Simulation summary

| Formula | Functional | Remark | Result |
|---|---|---|---|
| amorphous Hf53La19Y19Si9 oxide | r2SCAN+rVV10 | a learned potential made the glass | cv (harmonic, 500 K) 0.370 J g⁻¹ K⁻¹; cv (harmonic, 600 K) 0.382 J g⁻¹ K⁻¹ |
| amorphous Si37Ge10Te53 | r2SCAN+rVV10 | a learned potential made the glass | cv (harmonic, 500 K) 0.283 J g⁻¹ K⁻¹; cv (harmonic, 600 K) 0.286 J g⁻¹ K⁻¹ |
| amorphous Te69Sb16Se15 | r2SCAN+rVV10 | a learned potential made the glass | cv (harmonic, 500 K) 0.207 J g⁻¹ K⁻¹; cv (harmonic, 600 K) 0.208 J g⁻¹ K⁻¹ |
| amorphous Sb40Se34As26 | r2SCAN+rVV10 | a learned potential made the glass | cv (harmonic, 500 K) 0.259 J g⁻¹ K⁻¹; cv (harmonic, 600 K) 0.260 J g⁻¹ K⁻¹ |
| amorphous Al2O3-HfO2-Nb2O5 (molar ratio 56.7:33.3:10) | r2SCAN+rVV10 | a learned potential made the glass | cv (harmonic, 100 K) 0.163 J g⁻¹ K⁻¹; cv (harmonic, 150 K) 0.271 J g⁻¹ K⁻¹; cv (harmonic, 200 K) 0.365 J g⁻¹ K⁻¹; cv (harmonic, 250 K) 0.440 J g⁻¹ K⁻¹; cv (harmonic, 300 K) 0.498 J g⁻¹ K⁻¹; cv (harmonic, 400 K) 0.576 J g⁻¹ K⁻¹ |
| amorphous La2O3-ZrO2-HfO2 (molar ratio 33.3:53.3:13.3) | r2SCAN+rVV10 | a learned potential made the glass | cv (harmonic, 100 K) 0.166 J g⁻¹ K⁻¹; cv (harmonic, 150 K) 0.243 J g⁻¹ K⁻¹; cv (harmonic, 200 K) 0.299 J g⁻¹ K⁻¹; cv (harmonic, 250 K) 0.338 J g⁻¹ K⁻¹; cv (harmonic, 300 K) 0.364 J g⁻¹ K⁻¹; cv (harmonic, 400 K) 0.397 J g⁻¹ K⁻¹ |
| amorphous In54Zn46 oxide | r2SCAN+rVV10 | a learned potential made the glass | cv (harmonic, 100 K) 0.191 J g⁻¹ K⁻¹; cv (harmonic, 150 K) 0.272 J g⁻¹ K⁻¹; cv (harmonic, 200 K) 0.333 J g⁻¹ K⁻¹; cv (harmonic, 250 K) 0.376 J g⁻¹ K⁻¹; cv (harmonic, 300 K) 0.406 J g⁻¹ K⁻¹; cv (harmonic, 400 K) 0.442 J g⁻¹ K⁻¹ |
| amorphous C36N14Si50 (2.302 g/cc) | r2SCAN+rVV10 | a learned potential made the glass | cv (harmonic, 500 K) 1.00 J g⁻¹ K⁻¹; cv (harmonic, 600 K) 1.06 J g⁻¹ K⁻¹ |
| amorphous Ta2O5-Y2O3-HfO2 (molar ratio 55.2:35.2:9.5) | r2SCAN+rVV10 | a learned potential made the glass | cv (harmonic, 500 K) 0.381 J g⁻¹ K⁻¹; cv (harmonic, 600 K) 0.394 J g⁻¹ K⁻¹ |
| amorphous Sb43Se26Ge24Te7 | r2SCAN+rVV10 | a learned potential made the glass | cv (harmonic, 500 K) 0.248 J g⁻¹ K⁻¹; cv (harmonic, 600 K) 0.249 J g⁻¹ K⁻¹ |
| amorphous Al2O3-HfO2-SiO2 (molar ratio 51.5:28.8:19.7) | r2SCAN+rVV10 | a learned potential made the glass | cv (harmonic, 500 K) 0.675 J g⁻¹ K⁻¹; cv (harmonic, 600 K) 0.710 J g⁻¹ K⁻¹ |
| amorphous Si50Ca29B21 oxynitride with 13% N | r2SCAN+rVV10 | a learned potential made the glass | cv (harmonic, 500 K) 0.963 J g⁻¹ K⁻¹; cv (harmonic, 600 K) 1.02 J g⁻¹ K⁻¹ |
| amorphous Fe39Co31B30 | r2SCAN meta-GGA | a learned potential made the glass | cv (harmonic, 500 K) 0.537 J g⁻¹ K⁻¹; cv (harmonic, 600 K) 0.550 J g⁻¹ K⁻¹ |
| amorphous Nb2O5-BaO-SiO2 (molar ratio 36.1:36.7:27.2) | r2SCAN+rVV10 | a learned potential made the glass | cv (harmonic, 500 K) 0.526 J g⁻¹ K⁻¹; cv (harmonic, 600 K) 0.546 J g⁻¹ K⁻¹ |
| amorphous Te37Ge36Si27 | r2SCAN+rVV10 | a learned potential made the glass | cv (harmonic, 500 K) 0.299 J g⁻¹ K⁻¹; cv (harmonic, 600 K) 0.301 J g⁻¹ K⁻¹ |
| amorphous Sb43Ag7Se50 | r2SCAN+rVV10 | a learned potential made the glass | cv (harmonic, 500 K) 0.248 J g⁻¹ K⁻¹; cv (harmonic, 600 K) 0.249 J g⁻¹ K⁻¹ |
| amorphous Co64B27P9 | r2SCAN meta-GGA | a learned potential made the glass | cv (harmonic, 500 K) 0.532 J g⁻¹ K⁻¹; cv (harmonic, 600 K) 0.544 J g⁻¹ K⁻¹ |
| amorphous Te53As39Ge8 | r2SCAN+rVV10 | a learned potential made the glass | cv (harmonic, 500 K) 0.240 J g⁻¹ K⁻¹; cv (harmonic, 600 K) 0.241 J g⁻¹ K⁻¹ |
| amorphous Al2O3-MgO-GeO2-SiO2 (molar ratio 43.9:24.5:20.1:11.5) | r2SCAN+rVV10 | a learned potential made the glass | cv (harmonic, 500 K) 0.918 J g⁻¹ K⁻¹; cv (harmonic, 600 K) 0.966 J g⁻¹ K⁻¹ |
| amorphous Sb53Te47 | r2SCAN+rVV10 | a learned potential made the glass | cv (harmonic, 500 K) 0.199 J g⁻¹ K⁻¹; cv (harmonic, 600 K) 0.199 J g⁻¹ K⁻¹ |
| amorphous Te62As26In12 | r2SCAN+rVV10 | a learned potential made the glass | cv (harmonic, 500 K) 0.220 J g⁻¹ K⁻¹; cv (harmonic, 600 K) 0.220 J g⁻¹ K⁻¹ |
| amorphous Ni32Fe30Ta20P18 | r2SCAN meta-GGA | a learned potential made the glass | cv (harmonic, 500 K) 0.312 J g⁻¹ K⁻¹; cv (harmonic, 600 K) 0.315 J g⁻¹ K⁻¹ |